First-principles data

vdW-DF2 predicts that LaTi3 (space group P-6m2) has a unit-cell volume of 89.58 Å³ and a number of atoms in the cell of 4.
DFT-PBEsol predicts that Mg₂Zr₅ScRu₄ (space group I4/mmm, no. 139) has a cell volume of 434.8 Å³ and a number of formula units Z of 2.
DFT-PBEsol gives Mo₂SiP (space group Pmn2₁, no. 31) a unit cell volume (Z = 2) of 115.0 Å³.
SevenNet-l3i5 (machine-learned potential) predicts that Cu₆RuPdN₂ (space group P4/mmm, no. 123) has a volume of the unit cell (Z = 1) of 116.0 Å³.
PBE+D3(BJ) gives HfPtS₄ (space group P2/m, no. 10) a volume of the unit cell (Z = 1) of 118.5 Å³.
r2SCAN+U predicts that CrTiSbO₆ (space group P4₂nm, no. 102) has a cell volume (Z = 2) of 192.8 Å³.
DFT-PBE predicts that SnZn₂S₃ (space group I4/mmm, no. 139) has a cell volume V of 234.6 Å³ and a number of formula units Z of 2.
SCAN predicts that CsYTe2 (space group R3m) has a unit cell volume (hexagonal axes, Z = 3) of 477.2 Å³.
hybrid DFT (HSE06) gives Nb₂W₃ (space group R3̄m, no. 166) a unit cell volume (hexagonal axes, Z = 3) of 246.4 Å³.
MACE-MPA-0 (machine-learned potential) gives Nb₂Al (space group I4/mmm, no. 139) a cell volume V (6 atoms) of 104.1 Å³ and a volume per atom of 17.35 Å³.
PBE+D3(BJ) predicts that AgH4InO4 (space group P2/m) has a volume of the unit cell (Z = 1) of 101.8 Å³ and a volume per atom of 10.18 Å³.
DFT (r2SCAN) predicts that NaFeTi2O6 (space group Amm2) has a unit cell volume (Z = 4) of 488.0 Å³ and a volume per atom of 12.20 Å³.
DFT (r2SCAN) gives Mn₃O(PO₄)₃ (space group P2₁/m, no. 11) a unit cell volume of 449.2 Å³, a number of atoms in the cell of 38 and a volume per atom of 11.82 Å³.
DFT (r2SCAN) gives Hf₃Zr₃W₄N₆S₈Br₄F₂ (space group R3, no. 146) a cell volume V (hexagonal axes) of 1737 Å³, a number of formula units Z of 3 and a volume per atom of 19.30 Å³.
r2SCAN+rVV10 gives ZrNbSe₄ (space group P2/m, no. 10) a unit cell volume (6 atoms) of 141.8 Å³.
DFT (r2SCAN) predicts that Cs₃I₂Cl₃ (space group P4/mmm, no. 123) has a cell volume V (8 atoms) of 375.0 Å³.
r2SCAN+rVV10 gives C5FeSe5 (space group C2/c) a conventional cell volume (Z = 4) of 1081 Å³.
PET-MAD-S 1.6 (machine-learned potential) gives AuCuIn (space group I4/mmm) a cell volume V of 213.5 Å³, a number of atoms in the cell of 12 and a volume per atom of 17.79 Å³.
DFT (r2SCAN) gives LaGdAu₂ (space group Fm3̄m, no. 225) a unit-cell volume of 405.1 Å³ and a number of atoms in the cell of 16.
hybrid DFT (HSE06) gives Li10Mg4O9 (space group P42/nmc) a unit cell volume (46 atoms) of 434.7 Å³.
r2SCAN+rVV10 predicts that Sr3P2 (space group I-42d) has a volume of the unit cell (Z = 16) of 2402 Å³ and a volume per atom of 30.03 Å³.
PBEsol+U predicts that Sr₂FeTaO₆ (space group Fm3̄m, no. 225) (remark: not the ground state) has a unit-cell volume of 496.0 Å³ and a number of formula units Z of 4.
DFT (LDA) predicts that Ti2Ir3Ga (space group P4/mmm) has a unit cell volume (Z = 1) of 84.83 Å³.
hybrid DFT (HSE06) predicts that ZnAlSbTe (space group R3m, no. 160) has a cell volume V (hexagonal axes, Z = 3) of 350.3 Å³.
PET-OMat-S (machine-learned potential) gives Co₂CuSi₂ (space group R3m, no. 160) a volume of the unit cell (hexagonal axes, 15 atoms) of 168.7 Å³ and a volume per atom of 11.25 Å³.
DFT (r2SCAN) gives ZnGeC (space group P-3) a conventional cell volume of 1176 Å³ and a number of formula units Z of 24.
DFT (r2SCAN) gives In₄Al₂N₃Sb₃ (space group P3m1, no. 156) a volume of the unit cell of 253.2 Å³ and a number of formula units Z of 1.
DFT (r2SCAN) gives rutile-type rhodium dioxide a unit cell volume (6 atoms) of 62.40 Å³.
SCAN gives RuPtP (space group F4̄3m, no. 216) a unit-cell volume of 169.5 Å³ and a number of formula units Z of 4.
PET-OMat-S (machine-learned potential) gives Hf3S (space group R-3c) a unit cell volume (hexagonal axes, 24 atoms) of 498.9 Å³ and a volume per atom of 20.79 Å³.
PET-OMat-S (machine-learned potential) predicts that Co₂Cu₂InAl (space group P6̄m2, no. 187) has a unit cell volume (6 atoms) of 80.81 Å³.
DFT (r2SCAN) gives In3C2F (space group I4/mmm) a volume of the unit cell of 481.7 Å³ and a number of atoms in the cell of 24.